Simulation summary

* W2Sc2BC2 (#1), biaxial ε_∥ = -1.6%, (001) plane: r2SCAN maximum first-shell bond length around carbon 2.366 Å, ε_⊥ (normal to the (001) plane) 0.738 %